Computed values

- WMoSe$_{4}$ (P-3m1, no. 164): r2SCAN+SOC (remark: The undoped crystal's own electrons and holes change the coefficient by 10 μV/K or more up to 10¹⁸ per cm³ at 900 K, and the second set's often at heavier doping and lower temperature too. Those values hang on the gap, and on giving electrons and holes the same relaxation time. r2SCAN usually makes a gap too narrow. HSE06 gives these bands a gap of 1.31 eV) intrinsic S$_{aa}$(600 K) -41 μV K⁻¹, intrinsic S$_{aa}$(900 K) 12 μV K⁻¹
- HgCd$_{2}$Te$_{3}$ (Cmc2$_{1}$, no. 36): HSE06+SOC intrinsic S$_{aa}$(600 K) -482 μV K⁻¹, intrinsic S$_{aa}$(900 K) -319 μV K⁻¹, thermopower S (undoped, b direction, 600 K) -483 μV K⁻¹, thermopower S (undoped, b direction, 900 K) -320 μV K⁻¹, Seebeck tensor component S$_{cc}$ at 600 K without doping -543 μV K⁻¹, Seebeck tensor component S$_{cc}$ at 900 K without doping -355 μV K⁻¹
- Cu$_{2}$MoO$_{4}$ (Fddd, no. 70): r2SCAN+SOC thermopower S (undoped, T = 900 K) 354 μV K⁻¹
- chalcopyrite copper indium sulfide: HSE06+SOC intrinsic S$_{aa}$(900 K) -419 μV K⁻¹, Seebeck tensor component S$_{cc}$ at 900 K without doping -390 μV K⁻¹
- FeTiTe (F-43m, no. 216): r2SCAN+SOC (remark: The undoped crystal's own electrons and holes change the coefficient by 10 μV/K or more up to 10¹⁸ per cm³ at 900 K, and the second set's often at heavier doping and lower temperature too. Those values hang on the gap, and on giving electrons and holes the same relaxation time. r2SCAN usually makes a gap too narrow) thermopower S (undoped, T = 900 K) -5 μV K⁻¹
- Cu2HgGeTe2Se2 (C2): r2SCAN+SOC (remark: The undoped crystal's own electrons and holes change the coefficient by 10 μV/K or more up to 10¹⁹ per cm³ at 300 K, up to 10²⁰ at 600 K and up to 10²⁰ at 900 K, and the second set's often at heavier doping and lower temperature too. Those values, of which some even have their sign reversed, hang on the overlap, and on giving electrons and holes the same relaxation time. r2SCAN can close a real gap. HSE06 gives these bands a gap of 0.34 eV) thermopower S (undoped, T = 300 K) -59 μV K⁻¹, thermopower S (undoped, T = 600 K) -67 μV K⁻¹, thermopower S (undoped, T = 900 K) -62 μV K⁻¹
- CuYSrTe2S (No. 63): r2SCAN+SOC (remark: The undoped crystal's own electrons and holes change the coefficient by 10 μV/K or more up to 10¹⁸ per cm³ at 900 K, and the second set's often at heavier doping and lower temperature too. Those values hang on the gap, and on giving electrons and holes the same relaxation time. r2SCAN usually makes a gap too narrow. HSE06 gives these bands a gap of 1.04 eV) thermopower S (undoped, T = 600 K) -54 μV K⁻¹, thermopower S (undoped, T = 900 K) -54 μV K⁻¹
- BaMg$_{5}$Sb$_{4}$ (P-3m1, no. 164): HSE06+SOC intrinsic S$_{aa}$(600 K) -426 μV K⁻¹, intrinsic S$_{aa}$(900 K) -327 μV K⁻¹, Seebeck tensor component S$_{cc}$ at 600 K without doping 317 μV K⁻¹, Seebeck tensor component S$_{cc}$ at 900 K without doping 172 μV K⁻¹
- SrZnSi (P6$_{3}$/mmc, no. 194): r2SCAN+SOC (remark: The undoped crystal's own electrons and holes change the coefficient by 10 μV/K or more up to 10²⁰ per cm³ at 300 K, up to 10²⁰ at 600 K and up to 10²¹ at 900 K, and the second set's often at heavier doping and lower temperature too. Those values, of which some even have their sign reversed, hang on the overlap, and on giving electrons and holes the same relaxation time. r2SCAN can close a real gap. HSE06 gives these bands no gap) thermopower S (undoped, T = 600 K) -11 μV K⁻¹
- Ca$_{3}$Al$_{2}$As$_{4}$ (C2/c, no. 15): HSE06+SOC thermopower S (undoped, T = 900 K) 359 μV K⁻¹
- α-BaAl$_{2}$Ge$_{2}$: HSE06+SOC intrinsic S$_{aa}$(300 K) -18 μV K⁻¹, intrinsic S$_{aa}$(600 K) 8 μV K⁻¹, intrinsic S$_{aa}$(900 K) 42 μV K⁻¹, thermopower S (undoped, b direction, 300 K) -11 μV K⁻¹, thermopower S (undoped, b direction, 600 K) -55 μV K⁻¹, thermopower S (undoped, b direction, 900 K) -80 μV K⁻¹
- Y$_{3}$In$_{3}$TiS$_{8}$ (R-3m, no. 166): r2SCAN+SOC (remark: The undoped crystal's own electrons and holes change the coefficient by 10 μV/K or more up to 10¹⁹ per cm³ at 300 K, up to 10¹⁹ at 600 K and up to 10²⁰ at 900 K, and the second set's often at heavier doping and lower temperature too. Those values hang on the gap, and on giving electrons and holes the same relaxation time. r2SCAN usually makes a gap too narrow. HSE06 gives these bands a gap of 0.30 eV) thermopower S (undoped, T = 300 K) 63 μV K⁻¹, thermopower S (undoped, T = 600 K) 65 μV K⁻¹, thermopower S (undoped, T = 900 K) 71 μV K⁻¹
- Bi$_{4}$SnS$_{7}$ (P-3m1, no. 164): r2SCAN+SOC (remark: The undoped crystal's own electrons and holes change the coefficient by 10 μV/K or more up to 10¹⁸ per cm³ at 300 K, up to 10²⁰ at 600 K and up to 10²⁰ at 900 K, and the second set's often at heavier doping and lower temperature too. Those values, of which some even have their sign reversed, hang on the gap, and on giving electrons and holes the same relaxation time. r2SCAN usually makes a gap too narrow. HSE06 gives these bands a gap of 0.50 eV) intrinsic S$_{aa}$(300 K) -299 μV K⁻¹, intrinsic S$_{aa}$(600 K) -154 μV K⁻¹, intrinsic S$_{aa}$(900 K) -121 μV K⁻¹
- Bi2O2Se (I4/mmm): HSE06+SOC intrinsic S$_{aa}$(600 K) -282 μV K⁻¹, intrinsic S$_{aa}$(900 K) -200 μV K⁻¹, Seebeck tensor component S$_{cc}$ at 600 K without doping -674 μV K⁻¹, Seebeck tensor component S$_{cc}$ at 900 K without doping -442 μV K⁻¹
- HgCd$_{2}$O$_{3}$ (R-3m, no. 166): r2SCAN+SOC (remark: The undoped crystal's own electrons and holes change the coefficient by 10 μV/K or more up to 10¹⁹ per cm³ at 600 K and up to 10²⁰ at 900 K, and the second set's often at heavier doping and lower temperature too. Those values, of which some even have their sign reversed, hang on the gap, and on giving electrons and holes the same relaxation time. r2SCAN usually makes a gap too narrow. HSE06 gives these bands a gap of 1.35 eV) thermopower S (undoped, T = 300 K) -445 μV K⁻¹, thermopower S (undoped, T = 600 K) -198 μV K⁻¹, thermopower S (undoped, T = 900 K) -128 μV K⁻¹
- Al$_{2}$SiSe (I-42d, no. 122): r2SCAN+SOC thermopower S (undoped, T = 900 K) -241 μV K⁻¹
- K$_{4}$CdAs$_{2}$ (R-3m, no. 166): r2SCAN+SOC (remark: The undoped crystal's own electrons and holes change the coefficient by 10 μV/K or more up to 10¹⁹ per cm³ at 900 K, and the second set's often at heavier doping and lower temperature too. Those values, of which some even have their sign reversed, hang on the gap, and on giving electrons and holes the same relaxation time. r2SCAN usually makes a gap too narrow. HSE06 gives these bands a gap of 1.28 eV) intrinsic S$_{aa}$(600 K) -696 μV K⁻¹, intrinsic S$_{aa}$(900 K) -478 μV K⁻¹, Seebeck tensor component S$_{cc}$ at 600 K without doping -818 μV K⁻¹, Seebeck tensor component S$_{cc}$ at 900 K without doping -558 μV K⁻¹
- SrIr$_{2}$P$_{2}$ (P3$_{2}$21, no. 154): HSE06+SOC intrinsic S$_{aa}$(300 K) -277 μV K⁻¹, intrinsic S$_{aa}$(600 K) -201 μV K⁻¹, intrinsic S$_{aa}$(900 K) -166 μV K⁻¹, Seebeck tensor component S$_{cc}$ at 300 K without doping 76 μV K⁻¹, Seebeck tensor component S$_{cc}$ at 600 K without doping 74 μV K⁻¹, Seebeck tensor component S$_{cc}$ at 900 K without doping 44 μV K⁻¹
- Bi$_{4}$GeS$_{7}$ (Cm, no. 8): HSE06+SOC undoped Seebeck coefficient along the third-best conducting direction at 300 K -179 μV K⁻¹, undoped Seebeck coefficient along the third-best conducting direction at 600 K 51 μV K⁻¹, undoped Seebeck coefficient along the third-best conducting direction at 900 K 91 μV K⁻¹
- Bi3AsS3 (P21/m): r2SCAN+SOC (remark: The undoped crystal's own electrons and holes change the coefficient by 10 μV/K or more up to 10¹⁹ per cm³ at 300 K, up to 10²⁰ at 600 K and up to 10²⁰ at 900 K, and the second set's often at heavier doping and lower temperature too. Those values hang on the gap, and on giving electrons and holes the same relaxation time. r2SCAN usually makes a gap too narrow. HSE06 gives these bands a gap of 0.05 eV) Seebeck coefficient along the maximum-conductivity direction at zero doping and T = 300 K 30 μV K⁻¹, Seebeck coefficient along the maximum-conductivity direction at zero doping and T = 600 K 20 μV K⁻¹, Seebeck coefficient along the maximum-conductivity direction at zero doping and T = 900 K -13 μV K⁻¹, intrinsic Seebeck coefficient along the second most conductive axis at 300 K 68 μV K⁻¹, intrinsic Seebeck coefficient along the second most conductive axis at 600 K 64 μV K⁻¹, intrinsic Seebeck coefficient along the second most conductive axis at 900 K 27 μV K⁻¹
- magnesium tin nitride (I-42d, no. 122): r2SCAN+SOC thermopower S (undoped, T = 900 K) -605 μV K⁻¹
- La$_{3}$Ga$_{4}$Cl (I4/mcm, no. 140): r2SCAN+SOC (remark: The undoped crystal's own electrons and holes change the coefficient by 10 μV/K or more up to 10²¹ per cm³ at 300 K, up to 10²¹ at 600 K and up to 10²¹ at 900 K, and the second set's often at heavier doping and lower temperature too. Those values, of which some even have their sign reversed, hang on the overlap, and on giving electrons and holes the same relaxation time. r2SCAN can close a real gap. HSE06 gives these bands no gap) thermopower S (undoped, T = 300 K) -4 μV K⁻¹, thermopower S (undoped, T = 600 K) -2 μV K⁻¹, thermopower S (undoped, T = 900 K) 3 μV K⁻¹
- Ge$_{2}$Sb$_{2}$Se$_{5}$ (P-3m1, no. 164): r2SCAN+SOC (remark: The undoped crystal's own electrons and holes change the coefficient by 10 μV/K or more up to 10¹⁸ per cm³ at 600 K and up to 10¹⁹ at 900 K, and the second set's often at heavier doping and lower temperature too. Those values hang on the gap, and on giving electrons and holes the same relaxation time. r2SCAN usually makes a gap too narrow. HSE06 gives these bands a gap of 0.38 eV) thermopower S (undoped, T = 600 K) 70 μV K⁻¹, thermopower S (undoped, T = 900 K) 53 μV K⁻¹
- AgZnInSe3 (Cm): HSE06+SOC thermopower S (undoped, T = 600 K) -506 μV K⁻¹, thermopower S (undoped, T = 900 K) -340 μV K⁻¹
- BaSrAg$_{2}$As$_{2}$ (P-3m1, no. 164): HSE06+SOC intrinsic S$_{aa}$(300 K) -177 μV K⁻¹, intrinsic S$_{aa}$(600 K) 114 μV K⁻¹, intrinsic S$_{aa}$(900 K) 114 μV K⁻¹, Seebeck tensor component S$_{cc}$ at 300 K without doping -355 μV K⁻¹, Seebeck tensor component S$_{cc}$ at 600 K without doping 263 μV K⁻¹, Seebeck tensor component S$_{cc}$ at 900 K without doping 252 μV K⁻¹
- BaCaZnSb$_{2}$ (Cmc2$_{1}$, no. 36): r2SCAN+SOC (remark: The undoped crystal's own electrons and holes change the coefficient by 10 μV/K or more up to 10¹⁸ per cm³ at 300 K, up to 10¹⁹ at 600 K and up to 10¹⁹ at 900 K, and the second set's often at heavier doping and lower temperature too. Those values, of which some even have their sign reversed, hang on the gap, and on giving electrons and holes the same relaxation time. r2SCAN usually makes a gap too narrow. HSE06 gives these bands a gap of 0.36 eV) intrinsic S$_{aa}$(300 K) -282 μV K⁻¹, intrinsic S$_{aa}$(600 K) -187 μV K⁻¹, intrinsic S$_{aa}$(900 K) -156 μV K⁻¹, thermopower S (undoped, b direction, 600 K) 72 μV K⁻¹, thermopower S (undoped, b direction, 900 K) 62 μV K⁻¹
- magnesium germanium arsenide (I-42d, no. 122): HSE06+SOC intrinsic S$_{aa}$(900 K) -429 μV K⁻¹, Seebeck tensor component S$_{cc}$ at 900 K without doping -360 μV K⁻¹
- rutile platinum(IV) oxide: HSE06+SOC thermopower S (undoped, T = 600 K) -388 μV K⁻¹, thermopower S (undoped, T = 900 K) -290 μV K⁻¹
- Ta$_{3}$S$_{2}$ (Aem2, no. 39): r2SCAN+SOC (remark: The undoped crystal's own electrons and holes change the coefficient by 10 μV/K or more up to 10²⁰ per cm³ at 300 K, up to 10²⁰ at 600 K and up to 10²¹ at 900 K, and the second set's often at heavier doping and lower temperature too. Those values hang on the overlap, and on giving electrons and holes the same relaxation time. r2SCAN can close a real gap. HSE06 gives these bands no gap) Seebeck tensor component S$_{cc}$ at 300 K without doping 35 μV K⁻¹, Seebeck tensor component S$_{cc}$ at 600 K without doping 33 μV K⁻¹, Seebeck tensor component S$_{cc}$ at 900 K without doping 37 μV K⁻¹
- GaSe$_{2}$ (P-1, no. 2): HSE06+SOC thermopower S (undoped, T = 900 K) -602 μV K⁻¹
- Ge$_{7}$Si$_{25}$ (P1, no. 1): HSE06+SOC Seebeck coefficient along the maximum-conductivity direction at zero doping and T = 600 K -135 μV K⁻¹, Seebeck coefficient along the maximum-conductivity direction at zero doping and T = 900 K -46 μV K⁻¹, intrinsic Seebeck coefficient along the second most conductive axis at 600 K -120 μV K⁻¹, intrinsic Seebeck coefficient along the second most conductive axis at 900 K -40 μV K⁻¹, undoped Seebeck coefficient along the third-best conducting direction at 600 K -68 μV K⁻¹, undoped Seebeck coefficient along the third-best conducting direction at 900 K -26 μV K⁻¹
- NaCuTiS3 (Pnma): r2SCAN+SOC (remark: The undoped crystal's own electrons and holes change the coefficient by 10 μV/K or more up to 10¹⁸ per cm³ at 300 K, up to 10²⁰ at 600 K and up to 10²⁰ at 900 K, and the second set's often at heavier doping and lower temperature too. Those values hang on the gap, and on giving electrons and holes the same relaxation time. r2SCAN usually makes a gap too narrow. HSE06 gives these bands a gap of 0.96 eV) thermopower S (undoped, T = 300 K) 90 μV K⁻¹, thermopower S (undoped, T = 600 K) 49 μV K⁻¹, thermopower S (undoped, T = 900 K) 32 μV K⁻¹